Within r2SCAN+rVV10, HISU [No. 160] is found to have a site moments (U) of 1.67 μB, a site moments (S) of -0.06 μB and a site moments (I) of -0.04 μB.
Within r2SCAN+U, Br$_6$CeTl$_3$ [No. 14] is found to have a site moments (Ce) of 1.01 μB.
Within r2SCAN meta-GGA, CuN$_4$Na$_2$O$_{12}$ [No. 14] is found to have a site moments (Cu) of 0.66 μB.
Within r2SCAN meta-GGA, PuP [Fm-3m] is found to have a site moments (Pu) of 4.69 μB and a site moments (P) of -0.19 μB. In the lab, PuP (Fm-3m) shows an ordered moment of 0.71 μB (for Pu).
Within r2SCAN meta-GGA, CuNi$_5$Se$_8$ [No. 216] is found to have a site moments (Cu) of -0.04 μB.
Cl$_8$Na$_2$NpPu [No. 10] was studied in r2SCAN+U, where its site moments (Np) equals -3.68 μB and its site moments (Pu) equals 4.70 μB.
Within r2SCAN+U+rVV10, Tl2CrCl4 [I4/mmm] is found to have a site moments (Cr) of 3.49 μB.
Within r2SCAN meta-GGA, La$_5$Mg$_4$Sc [No. 123] is found to have a site moments (Sc) of 0.09 μB.
Br$_7$MnRb$_3$ [No. 127] was studied in r2SCAN+U+rVV10, where its site moments (Mn) equals 3.57 μB.
MnRh$_5$ [No. 65] was studied in r2SCAN meta-GGA, where its site moments (Mn) equals 3.68 μB.
Within r2SCAN meta-GGA, Co$_7$W [No. 225] is found to have a site moments (W) of -0.37 μB.
Within r2SCAN+U, Mn$_2$Nb$_3$O$_{12}$V [No. 7] is found to have a site moments (V) of 0.19 μB.
Within r2SCAN+U, AsMnO$_6$Pd [No. 15] is found to have a site moments (Mn) of 3.45 μB and a site moments (Pd) of 0.03 μB.
Within r2SCAN meta-GGA, As$_2$HfMn [No. 164] is found to have a site moments (Mn) of 4.02 μB.
Within r2SCAN+rVV10, NaBaPuCl₆ [P3̄1c, #163] is found to have a site moments (Pu) of 4.71 μB.
Within r2SCAN+U, Na2LiNiCl6 [P1] is found to have a site moments (Ni) of 1.25 μB.